r2SCAN predicts that Sc2LuAlO6 [P-6m2, hexagonal] has a cell volume V of 120.5 Å³, a number of atoms in the cell of 10 and a volume per atom of 12.05 Å³.

r2SCAN predicts that TlAl2PS6 [I422, tetragonal] has a unit cell volume (Z = 4) of 1095 Å³ and a volume per atom of 27.37 Å³.